Computed values

At the PBEsol level, Ga3PAsBi (space group Imm2, #44) shows a volume of the conventional unit cell of 293.3 Å³ and a number of formula units Z of 2.
At the PET-OMat-S (machine-learned potential) level, Ca4Ag3AuPb8 (space group I-42m, #121) shows a volume of the conventional unit cell of 871.5 Å³ and a number of atoms in the cell of 32.
At the r2SCAN level, MoWTl2O8 (space group Cmmm, #65) shows a volume of the conventional unit cell of 316.8 Å³, a number of atoms in the cell of 24 and a volume per atom of 13.20 Å³.
At the r2SCAN level, YMg10Ag2 (space group Fmmm, #69) shows a volume of the conventional unit cell (52 atoms) of 1147 Å³.
At the AM05 level, NbMoN (space group P4/nmm, #129) shows a volume of the conventional unit cell (6 atoms) of 72.68 Å³ and a volume per atom of 12.11 Å³.
At the PBEsol level, Cd5S2Se2Te (space group R3m, #160) shows a volume of the conventional unit cell (hexagonal axes) of 663.0 Å³, a number of formula units Z of 3 and a volume per atom of 22.10 Å³.
According to PBEsol, Lu2Sc3In2N7 (space group R3m) has a volume of the conventional unit cell (hexagonal axes) of 508.0 Å³ and a number of formula units Z of 3.
According to PBEsol, PtPd (space group I41/amd, #141) has a volume of the conventional unit cell of 118.0 Å³ and a number of formula units Z of 4.
At the LDA level, 2H delafossite cuprous aluminate shows a volume of the conventional unit cell of 76.92 Å³ and a number of formula units Z of 2.
According to r²SCAN-L, Zr6In2N (space group Fm-3m, #225) has a volume of the conventional unit cell (Z = 4) of 732.4 Å³.
At the SevenNet-0 (machine-learned potential) level, ScKF4 (space group P4/mmm) shows a volume of the conventional unit cell (6 atoms) of 83.50 Å³.
At the PBE+D3(BJ) level, NbWS4 (space group Cm, #8) shows a volume of the conventional unit cell of 212.9 Å³, a number of atoms in the cell of 12 and a volume per atom of 17.75 Å³.
According to PET-OMAD-S (machine-learned potential), TiNb2Ta2N5 (space group P3m1) has a volume of the conventional unit cell of 104.4 Å³ and a number of formula units Z of 1.
According to PET-OMAD-S (machine-learned potential), rock-salt YSb (space group Fm-3m) has a volume of the conventional unit cell of 228.6 Å³, a number of formula units Z of 4 and a volume per atom of 28.58 Å³.
At the PBEsol level, MnFe3PtNi (space group Pmm2, #25) (remark: doubtful) shows a volume of the conventional unit cell of 69.97 Å³, a number of atoms in the cell of 6 and a volume per atom of 11.66 Å³.
According to PBEsol, MgTi2O4 (space group Cmcm, #63) has a volume of the conventional unit cell (28 atoms) of 269.9 Å³.
According to PBEsol, PdAl (space group Pnma, #62) has a volume of the conventional unit cell of 120.7 Å³ and a number of formula units Z of 4.
At the r²SCAN+rVV10 level, K4Tb3TmSe8 (space group R-3m, #166) shows a volume of the conventional unit cell (hexagonal axes, Z = 3) of 1363 Å³ and a volume per atom of 28.40 Å³.
According to PBEsol, BaPtInSn2 (space group Imm2) has a volume of the conventional unit cell (10 atoms) of 263.6 Å³ and a volume per atom of 26.36 Å³.
At the r2SCAN level, KNaPt3Cu (space group R3m, #160) shows a volume of the conventional unit cell (hexagonal axes, 18 atoms) of 323.6 Å³.
According to rVV10, Pb4H6Cl10Si4 (space group P-1, #2) has a volume of the conventional unit cell (24 atoms) of 604.7 Å³.
According to PBEsol, scheelite-type YVO4 (space group I41/a) has a volume of the conventional unit cell of 278.0 Å³, a number of formula units Z of 4 and a volume per atom of 11.58 Å³.
At the LDA level, indium monotelluride-II shows a volume of the conventional unit cell of 224.5 Å³ and a number of atoms in the cell of 8.
According to r2SCAN, ReOs2Al3Ge2 (space group P4/mmm, #123) has a volume of the conventional unit cell of 111.5 Å³ and a number of atoms in the cell of 8.